DFT results

We ran r²SCAN on rhombohedral Na4HgPu3S8 in #166 and found that its total spin moment is 14.00 μB/formula unit.
When tetragonal YGeBr in #129 is calculated with r²SCAN, the total spin moment is 0.00 μB/formula unit.
We ran r²SCAN on KGe3N3 in C2/m and found that its magnetic moment is 0.00 μB/formula unit.
We ran PBE+U on rhombohedral CoCO3 in #167 and found that its total magnetic moment is 0.00 μB/formula unit.
We ran r2SCAN+U on monoclinic K3Ti2F9 in #5 (remark: the magnetic order is undecided) and found that its magnetic moment is 2.00 μB/formula unit.
We ran r²SCAN on orthorhombic CsFeMoO5 in #63 and found that its magnetic moment is 0.00 μB per formula unit.
When rhombohedral TlLaI in #166 is calculated with r²SCAN, the total magnetic moment is 0.00 μB/formula unit.
We ran EV93 on GdCuO2 in P63/mmc (remark: other calculations of this phase find no net moment) and found that its net magnetic moment is 7.0 μB per formula unit.
When orthorhombic CaSc2S4 in #63 is calculated with r2SCAN+rVV10, the net moment is 0.00 μB/formula unit.
When Cs2PbSnI6 in P-3m1 is calculated with HSE, the magnetic moment is 0.00 μB per formula unit.
We ran GGA-PBE on tetragonal NbGa5 in #139 and found that its magnetic moment is 0.00 μB per formula unit.
When pyrite-type RhSe2 is calculated with r2SCAN+D3, the magnetic moment is 0.00 μB per formula unit.
We ran r²SCAN on tetragonal CoPtAl2 in #123 and found that its net moment is 0.86 μB/formula unit.
We ran r2SCAN+D4 on rhombohedral Ta2W2O11 in #166 and found that its magnetic moment per formula unit is 0.00 μB.
We ran r2SCAN+rVV10 on NbV2Sn in P42/mmc and found that its magnetic moment is 0.00 μB per formula unit.
When tetragonal Cs2NaAgBr6 in #87 is calculated with r2SCAN+rVV10, the magnetic moment is 0.00 μB/formula unit.